crystal, space group, functional, result
BiInO3, #15, r²SCAN, Bi-site Vzz -52.4 ×10²¹ V/m²; EFG asymmetry parameter η at the Bi site 0.39; Bi quadrupolar coupling magnitude 534 MHz; highest Bi NQR frequency 87.9 MHz
HfAgSi, #187, r²SCAN, Hf-site Vzz -19.6 ×10²¹ V/m²; EFG asymmetry parameter η at the Hf site 0.00; Hf quadrupolar coupling magnitude 1598 MHz; highest Hf NQR frequency 342 MHz; Ag-site Vzz 0.07 ×10²¹ V/m²; EFG asymmetry parameter η at the Ag site 0.00
WO3, #14, r²SCAN, W-site Vzz 13.5 ×10²¹ V/m²; EFG asymmetry parameter η at the W site 0.89
GdSc(BO3)2, #148, r²SCAN, O-site Vzz -5.47 ×10²¹ V/m²; EFG asymmetry parameter η at the O site 0.92; O quadrupolar coupling magnitude 3.38 MHz; highest O NQR frequency 0.907 MHz
Ca2HfIr4Ge3, #115, r²SCAN, Ca-site Vzz 0.50 ×10²¹ V/m²; EFG asymmetry parameter η at the Ca site 0.49; Ca quadrupolar coupling magnitude 0.489 MHz; highest Ca NQR frequency 0.102 MHz; EFG asymmetry parameter η at the Hf site 0.00
Rb2TaI2Br4, #69, r²SCAN+rVV10, Rb-site Vzz 1.26 ×10²¹ V/m²; EFG asymmetry parameter η at the Rb site 0.61; Rb quadrupolar coupling magnitude 4.06 MHz; highest Rb NQR frequency 2.15 MHz; Ta-site Vzz 14.1 ×10²¹ V/m²; EFG asymmetry parameter η at the Ta site 0.70
CaSn2P2, #194, r²SCAN+rVV10, Ca-site Vzz -0.019 ×10²¹ V/m²; EFG asymmetry parameter η at the Ca site 0.00; Ca quadrupolar coupling magnitude 0.019 MHz; highest Ca NQR frequency 0.004 MHz; Sn-site Vzz -11.9 ×10²¹ V/m²; EFG asymmetry parameter η at the Sn site 0.00
Y5Ru2Pt, #140, r²SCAN, Ru-site Vzz -2.36 ×10²¹ V/m²; Ru quadrupolar coupling magnitude 26.2 MHz; highest Ru NQR frequency 7.84 MHz
RuAsTe, #14, r²SCAN, Ru-site Vzz -7.15 ×10²¹ V/m²; EFG asymmetry parameter η at the Ru site 0.49; Ru quadrupolar coupling magnitude 79.6 MHz; highest Ru NQR frequency 22.9 MHz; As-site Vzz 20.9 ×10²¹ V/m²; EFG asymmetry parameter η at the As site 0.25
CaCuAu, #12, r²SCAN, Ca-site Vzz 0.21 ×10²¹ V/m²; EFG asymmetry parameter η at the Ca site 0.66; Ca quadrupolar coupling magnitude 0.203 MHz; highest Ca NQR frequency 0.042 MHz; Cu-site Vzz 3.14 ×10²¹ V/m²; EFG asymmetry parameter η at the Cu site 0.05
Sc2Ir3Ga, P-3m1, r²SCAN, Ga-site Vzz -0.40 ×10²¹ V/m²; EFG asymmetry parameter η at the Ga site 0.00; Ga quadrupolar coupling magnitude 1.64 MHz; highest Ga NQR frequency 0.821 MHz
C8H20N6NiS2, #2, r²SCAN+rVV10, Ni-site Vzz -16.8 ×10²¹ V/m²; EFG asymmetry parameter η at the Ni site 0.83; Ni quadrupolar coupling magnitude 66.0 MHz; highest Ni NQR frequency 36.6 MHz; S-site Vzz 18.6 ×10²¹ V/m²; EFG asymmetry parameter η at the S site 0.35